{"compound": "InRh4Y3", "space_group": "R-3m, #166", "method": "r2SCAN meta-GGA", "unscreened Drude plasma frequency ħω_p [eV]": 3.76, "first (lowest) plasmon energy [eV]": 11.85, "quasi-static Q_LSPR (−ε1/ε2) at 633 nm": 0.27, "solar absorptance αs (opaque) [%]": 43, "luminous transmittance of a 10 nm thick film [%]": 40, "width of the energy range where the principal components of Re ε differ in sign [eV]": 0.00}
{"compound": "Zn2Au4MgLa", "space_group": "R-3m, #166", "method": "r2SCAN meta-GGA", "plasma frequency [eV]": 5.46, "RMS Fermi velocity [×10⁵ m/s]": 7.46, "product of electrical resistivity ρ and carrier mean free path λ [×10⁻¹⁶ Ω m²]": 13.2, "smallest principal plasma frequency [eV]": 3.42, "maximum plasma energy ħω_p [eV]": 6.24, "resistivity × MFP along the best axis [×10⁻¹⁶ Ω m²]": 10.4}
{"compound": "Pa2TlK3Se6", "space_group": "C2/m, #12", "method": "HSE06 hybrid DFT", "computed lowest direct bandgap [eV]": 2.17}
{"compound": "Cu2Zn(PO4)(OH)3·2H2O", "space_group": "P21/c", "method": "r2SCAN meta-GGA", "total magnetic moment per atom [μB per atom]": 0.0}
{"compound": "KC2S2", "space_group": "I4/mmm, #139", "method": "DFT (PBEsol)", "lowest q = 0 optical phonon frequency ν_opt (minus sign if imaginary) [1/cm]": 49.81, "average ε∞": 3.804, "long-wavelength refractive index n∞ averaged over polarisation directions": 1.950, "optical birefringence (extraordinary minus ordinary)": -0.500}
{"compound": "InPt4Sc2Ge", "space_group": "Amm2, #38", "method": "r2SCAN meta-GGA", "Sc 3d partial density of states at the Fermi level per eV per Sc atom": 0.40, "Pt 5d partial density of states at the Fermi level per eV per Pt atom": 0.17, "In 5s partial density of states at the Fermi level per eV per In atom": 0.038, "In 5p partial density of states at the Fermi level per eV per In atom": 0.41, "Ge 4s partial density of states at the Fermi level per eV per Ge atom": 0.032, "Ge 4p partial density of states at the Fermi level per eV per Ge atom": 0.28}
{"compound": "AlYBr6", "space_group": "P-1, #2", "method": "r²SCAN+U, at the ground state's structure", "estimated EC − E_5d(Ce³⁺) [eV]": 0.71}
{"compound": "AlGa2Zn6", "space_group": "P-1, #2", "method": "r2SCAN meta-GGA", "formation energy from the elements [eV/atom]": 0.1}
{"compound": "AgPtLa", "space_group": "Pnma, #62", "method": "r2SCAN meta-GGA", "average net Bader charge per La atom [e]": 1.56, "average net Bader charge per Pt atom [e]": -1.29, "average net Bader charge per Ag atom [e]": -0.27}
{"compound": "CrCoI6", "space_group": "C2/c, #15", "method": "r²SCAN+U+rVV10", "g(EF) [per eV per atom]": 0.86}
{"compound": "ZnY8Te4Se3", "space_group": "R-3m, #166", "method": "r²SCAN+rVV10", "average volume per atom [A^3/atom]": 27}
{"compound": "ZnSe", "space_group": "Fm-3m", "method": "r2SCAN meta-GGA", "⟨ε2^inter⟩ (800–2500 nm)": 0.00}
{"compound": "GaSiSe3", "space_group": "C2/m, #12", "method": "r²SCAN+rVV10", "me* [m_e]": 0.91}
{"compound": "CdHg5S2Se4", "space_group": "P1", "system": "+1% biaxial strain in the (001) plane", "method": "optPBE-vdW", "strain-induced change in total energy [meV/atom]": 1.041, "average in-plane stress (σxx + σyy)/2 (tensile > 0) [GPa]": 0.604}
{"compound": "HgTe", "space_group": "P63/mmc, #194", "system": "pressure: 2 GPa", "method": "vdW-DF2", "electronic density of states near the Fermi level (within about 0.2 eV) [states/eV per atom]": 0.613, "average Fermi velocity [10⁵ m/s]": 2.981}
{"compound": "TlKSiSe3", "space_group": "C2/m, #12", "method": "r2SCAN meta-GGA", "r2SCAN gap without SOC [eV]": 2.08}
{"compound": "hexagonal GaN(0001)A/hexagonal WSe2(0001) stack", "method": "r²SCAN+rVV10", "work per unit area to separate the interface into two free surfaces [J m⁻²]": 0.61, "smallest cross-interface atomic separation [Å]": 2.82, "interfacial dipole energy [eV]": 0.46}
{"compound": "ZnWTi2", "space_group": "P4/mmm, #123", "method": "r2SCAN meta-GGA", "g(EF) [per eV per atom]": 0.97}
{"compound": "WFeP8", "space_group": "P-31c", "system": "(10-10) surface, ending in WP2 over 2 P", "method": "r2SCAN meta-GGA", "WF [eV]": 4.8}
{"compound": "tetradymite-type Sb2Te2Se", "method": "r²SCAN+SOC", "remark": "The undoped crystal's own electrons and holes change the coefficient by 10 μV/K or more up to 10¹⁸ per cm³ at 300 K, up to 10¹⁹ at 600 K and up to 10²⁰ at 900 K, and the second set's often at heavier doping and lower temperature too. Those values hang on the gap, and on giving electrons and holes the same relaxation time. r2SCAN usually makes a gap too narrow. HSE06 gives these bands a gap of 0.03 eV", "undoped a-axis Seebeck coefficient at 300 K [uV/K]": -66, "Seebeck tensor component Scc at 300 K without doping [uV/K]": 152, "Seebeck tensor component Scc at 600 K without doping [uV/K]": 228, "Seebeck tensor component Scc at 900 K without doping [uV/K]": 220}
{"compound": "GaIn3Zn2Mg12", "space_group": "P-6, #174", "system": "(10-10) biaxial strain, ε = +2%", "method": "PET-OMat-S (machine-learned potential)", "strain-induced change in total energy [meV/atom]": 3.904, "average in-plane stress (σxx + σyy)/2 (tensile > 0) [GPa]": 1.403}
{"compound": "Ga2MgH2F6", "space_group": "P-3m1, #164", "method": "r²SCAN+rVV10", "fluorine electric field gradient (Vzz) [×10²¹ V/m²]": 12.1, "asymmetry parameter η of the F EFG tensor": 0.02}
{"compound": "AcIrH6", "space_group": "R-3m", "system": "Ce substituting for Ac, 1 in 4", "method": "PBEsol0", "remark": "doubtful", "computed maximum bandgap in the neighbourhood of the Fermi energy [eV]": 4.178}
{"compound": "Ga6Y", "space_group": "P4/nbm, #125", "method": "r2SCAN meta-GGA", "Y 4d partial density of states at the Fermi level per eV per Y atom": 0.25, "Ga 4s partial density of states at the Fermi level per eV per Ga atom": 0.029, "Ga 4p partial density of states at the Fermi level per eV per Ga atom": 0.092}